Calculated properties

compound & symmetry & functional & result \\
\hline
PdLi2Se2 & Immm, orthorhombic & HSE06 & calculated band gap Eg 0.58 eV \\
Pb3MgLi2 & P-3m1, trigonal & r2SCAN & smallest eigenvalue of the plasma frequency tensor 8.60 eV; planar-surface αs 10 %; localised surface plasmon Q factor (−ε1/ε2) for 633 nm light 6.59; reflectance R at λ = 633 nm 94 %; visible light transmittance of a film 10 nm thick 45 %; ΔR between polarizations at 633 nm 0 points \\